{"formula": "cubic Fe3PdN", "sg": "Pm-3m", "xc": "PET-OMat-S (machine-learned potential)", "unit cell volume (Z = 1) [Å³]": 58.04, "volume per atom [Å³]": 11.61}
{"formula": "rhombohedral Mg5S4Te", "sg": "R3m", "xc": "MACE-MPA-0 (machine-learned potential)", "volume of the conventional unit cell (hexagonal axes) [Å³]": 759.5, "number of formula units Z": 3, "volume per atom [Å³]": 25.32}
{"formula": "Pd3CuIn2", "sg": "P4/mmm", "xc": "GGA-PBEsol", "volume of the unit cell (6 atoms) [Å³]": 94.22}
{"formula": "AgAu5In2", "sg": "Pmm2", "xc": "r²SCAN", "unit-cell volume [Å³]": 147.5, "number of atoms in the cell": 8, "volume per atom [Å³]": 18.43}
{"formula": "orthorhombic Li2InBS3", "sg": "Pnma", "xc": "r2SCAN+rVV10", "unit cell volume [Å³]": 532.0, "number of atoms in the cell": 28}
{"formula": "HZO (HfZrO4)", "sg": "I-4m2", "xc": "r²SCAN", "volume of the unit cell (12 atoms) [Å³]": 169.2}
{"formula": "TaNi2Pt", "sg": "Pmn21", "xc": "r²SCAN", "unit cell volume (8 atoms) [Å³]": 106.0, "volume per atom [Å³]": 13.25}
{"formula": "fergusonite YNbO4", "sg": "C2/c", "xc": "r²SCAN", "unit-cell volume (24 atoms) [Å³]": 295.4}